Q: What does PBEsol give for rhombohedral double perovskite Ba2LaIrO6?
A: The total spin moment per formula unit is 2.00 μB.

Task: estimate the r2SCAN result for rhombohedral Co3NiAlGe3 [R3].
Answer: total spin moment per formula unit 0.00 μB

Q: What does PBEsol give for tetragonal Ce2CuRuSi2 [P-4m2] (remark: another spin order may be lower)?
A: The total spin moment per formula unit is 1.18 μB.

Q: What does PBEsol give for monoclinic CoCu [C2] (remark: another spin order may be lower)?
A: The total spin moment per formula unit is 1.61 μB.

Task: estimate the r2SCAN result for cubic VMnFeIn [F-43m] (remark: doubtful; another spin order may be lower).
Answer: total spin moment per formula unit 4.51 μB

Q: What does r²SCAN+U give for monoclinic Ba2SrPuO6 [P2_1/c]?
A: The total spin moment per formula unit is 0.00 μB.

Task: estimate the r2SCAN result for trigonal Ni2ZnSi2 [P-3m1].
Answer: total spin moment per formula unit 0.00 μB

Q: What does MS-PBEl give for tetragonal FeCoPd6 [P4/mmm]?
A: The total spin moment per formula unit is 7.41 μB.

Task: estimate the r2SCAN result for CdI2-type vanadium diiodide.
Answer: total spin moment per formula unit 0.00 μB

Q: What does r2SCAN give for tetragonal Sc2TiSnC [P4/mmm]?
A: The total spin moment per formula unit is 0.00 μB.

Q: What does r2SCAN give for orthorhombic CsCeZnS3 [Cmcm]?
A: The total spin moment per formula unit is 0.00 μB.

Q: What does rVV10 give for fluorite europium(II) fluoride?
A: The total spin moment per formula unit is 6.97 μB.

Q: What does LDA give for tetragonal CdFeF4 [P4/mmm]?
A: The total spin moment per formula unit is 0.00 μB.

Task: estimate the r2SCAN result for LaZrSb [P4/nmm] (remark: the magnetic order is undecided).
Answer: total spin moment per formula unit 0.7 μB

Task: estimate the r²SCAN+rVV10 result for trigonal Fe3Co2Ni [P-3m1].
Answer: total spin moment per formula unit 13.60 μB

Q: What does r2SCAN give for orthorhombic Eu2BS3Br [Ama2]?
A: The total spin moment per formula unit is 14.0 μB.